Calculated properties

LaMnGe in P4/nmm by WC -> magnetic moment per atom 0.60 Bohr magnetons per atom
intermetallic InGaSn$_3$ in P2$_1$/m by DFT (r2SCAN) -> intensity reflection coefficient at 450 nm 79 %, intensity reflection coefficient at 550 nm 80 %, intensity reflection coefficient at 633 nm 80 %, intensity reflection coefficient at 650 nm 80 %